Fe7O12 (R-3) | r2SCAN+U | total spin moment: 2.00 μB per formula unit
weberite-type Ba2U2O7 | r2SCAN+U | total magnetic moment: 0.00 μB per formula unit
ZnSnP2O7 (P-1) | HSE06 | total spin moment: 0.00 μB per formula unit
ThSe2 (P-62m) | rev-vdW-DF2 | total spin moment: 0.00 μB/formula unit
Ni2MnIn (Fm-3m) | PBEsol | magnetic moment: 4.12 μB/formula unit
Cs9Mn5F24 (P4/mmm) | r2SCAN+U (remark: the magnetic order is undecided) | total magnetic moment: 4.00 μB/formula unit
Sr2HfS4 (Pbca) | r2SCAN | net magnetic moment: 0.00 μB/formula unit
HfTaIr2SnBi (P-4m2) | r2SCAN | total magnetic moment per formula unit: 0.00 μB
Co9H (P-3m1) | r2SCAN | total spin moment per formula unit: 15.83 μB
Ir2Sb3 (P6_3/mmc) | PBEsol | total magnetization per formula unit: 0.00 Bohr magnetons
RbAgPuCl6 (P-31c) | r2SCAN+rVV10 | magnetic moment: 4.00 μB per formula unit
Au3InBi2 (Cmcm) | r2SCAN | magnetic moment: 0.00 μB/formula unit
RbPb2I2Br3 (I-42m) | vdW-DF3-opt2 | magnetic moment per formula unit: 0.00 μB
CON2S2 (P2_12_12_1) | r2SCAN+rVV10 | total spin moment per formula unit: 0.00 μB
K3Cu5Se5 (Cmcm) | r2SCAN+rVV10 | net magnetic moment: 0.00 μB/formula unit
Ni2ZnGe2 (P-3m1) | r2SCAN | total spin moment: 0.00 μB per formula unit
Y3MgAl (Cmcm) | r2SCAN | total spin moment: 0.00 μB per formula unit
TiFePb (P6_3/mmc) | PBEsol+SOC (remark: not the ground state; doubtful) | total magnetic moment: 1.03 μB per formula unit
bixbyite Gd2O3 | HSEsol (remark: other calculations of this phase find no net moment) | total magnetic moment per formula unit: 14.0 μB
L10 PtCo | LDA (remark: not the ground state) | magnetic moment per formula unit: 0.00 μB
MnCo2 (P-3m1) | r2SCAN | total magnetization: 7.22 μB per formula unit
NdRu2CP (Cmcm) | OFR2 (remark: another spin order may be lower) | magnetic moment: 3.07 μB/formula unit
MnCdS2 (P-4m2) | vdW-DF-cx (remark: not the ground state) | net moment: 5.0 μB/formula unit
Sn2IF3 (Pmmn) | HSE06+D3 | magnetic moment: 0.00 μB/formula unit
PrNi5B2 (P4/mmm) | r2SCAN (remark: 4f moments left out) | net moment per formula unit: 0.00 μB
FeO(OH) (Pmc2_1) | r2SCAN+U+rVV10 | total magnetic moment: 0.00 μB/formula unit
K2Ti5O8N2 (C2/m) | r2SCAN+rVV10 | total magnetization per formula unit: 0.00 Bohr magnetons
TmPdGe (Pnma) | PBE (remark: 4f moments left out) | total magnetization: 0.00 μB per formula unit
V3Ni2SiO (Fd-3m) | r2SCAN | total spin moment per formula unit: 0.00 μB
Dy2IrNi (Fm-3m) | PBEsol (remark: another spin order may be lower) | magnetic moment: 9.63 μB/formula unit
Sc2Zn3Si (Fmmm) | r2SCAN | magnetic moment: 0.42 μB per formula unit
MnFeGa2 (P-1) | r2SCAN | magnetic moment: 5.11 μB per formula unit